Within r2SCAN+rVV10, Hg6SSe4Te [P3m1, trigonal] is found to have a cell volume V (12 atoms) of 352.3 Å³ and a volume per atom of 29.36 Å³.
Within MACE-MPA-0 (machine-learned potential), BaCuZn2 [Cmcm] is found to have a unit-cell volume of 379.1 Å³ and a number of atoms in the cell of 16.
ZnRu2V [P4/mmm, tetragonal] was studied in DFT (r2SCAN), where its volume of the unit cell equals 53.19 Å³ and its number of formula units Z equals 1.
Within PET-MAD-S 1.6 (machine-learned potential), TaHf2N2 [R-3m, rhombohedral] is found to have a cell volume (hexagonal axes) of 200.6 Å³, a number of formula units Z of 3 and a volume per atom of 13.37 Å³.
BeMoGe [Cmcm, orthorhombic] was studied in DFT (r2SCAN), where its cell volume V equals 150.5 Å³ and its number of atoms in the cell equals 12.
hetaerolite (Mn2ZnO4) was studied in r2SCAN+U, where its volume of the conventional unit cell equals 303.2 Å³ and its number of atoms in the cell equals 28.
Within r2SCAN+rVV10, SnZr [Fm-3m, cubic] is found to have a conventional cell volume of 197.3 Å³ and a number of formula units Z of 4.
Pd5AuAs [P4/mmm, tetragonal] was studied in SCAN, where its unit-cell volume (Z = 1) equals 109.9 Å³.
Hf4BN3 [Pm-3m] was studied in DFT (r2SCAN), where its cell volume V equals 96.78 Å³, its number of formula units Z equals 1 and its volume per atom equals 12.10 Å³.
Within r2SCAN+rVV10, Cs2CdO2 [I4/mmm] is found to have a unit-cell volume of 273.9 Å³ and a number of atoms in the cell of 10.
RuPt9Mg2 [P4/mmm, tetragonal] was studied in r2SCAN+rVV10, where its unit cell volume equals 178.8 Å³, its number of formula units Z equals 1 and its volume per atom equals 14.90 Å³.
Within DFT (r2SCAN), Al2Ta3Ti3C4 [P3m1, trigonal] is found to have a volume of the unit cell of 155.8 Å³ and a number of atoms in the cell of 12.
Within HSE06+D3(BJ), Al2InS3 [C2/m, monoclinic] is found to have a unit cell volume (24 atoms) of 539.0 Å³.
ZnCd2MgTe4 [Cm, monoclinic] was studied in PET-OMat-S (machine-learned potential), where its cell volume equals 546.1 Å³ and its number of formula units Z equals 2.
SiGe [Fm-3m] was studied in MACE-MPA-0 (machine-learned potential), where its volume of the unit cell equals 143.4 Å³ and its number of formula units Z equals 4.
Within revPBE+D3, CuCdSe2O6 [P2_1/c, monoclinic] is found to have a cell volume V (Z = 4) of 572.8 Å³.
Sc3YO8 [Cm, monoclinic] was studied in DFT-PBEsol, where its cell volume V equals 263.2 Å³, its number of formula units Z equals 2 and its volume per atom equals 10.97 Å³.
Ba2BiVN4 [P4mm] was studied in DFT (r2SCAN), where its cell volume (8 atoms) equals 144.4 Å³.
Within PET-OMat-S (machine-learned potential), TaNb2N3 [C2/m] is found to have a unit-cell volume of 260.9 Å³ and a number of atoms in the cell of 24.
Within DFT (r2SCAN), LaTe [P6_3mc, hexagonal] is found to have a unit cell volume of 178.7 Å³ and a number of atoms in the cell of 4.
Within hybrid DFT (HSE06), AgNO3 [P21212] is found to have a volume of the unit cell (Z = 2) of 141.3 Å³ and a volume per atom of 14.13 Å³.
VAlO4 [P3_121, trigonal] was studied in DFT-PBEsol, where its cell volume V (18 atoms) equals 299.5 Å³.
Within HSE03, SnHf2C [R3m, rhombohedral] is found to have a unit cell volume (hexagonal axes, 12 atoms) of 208.8 Å³.
Within DFT-PBE, VTi2HfS8 [P2, monoclinic] is found to have a unit-cell volume of 256.8 Å³, a number of formula units Z of 1 and a volume per atom of 21.40 Å³.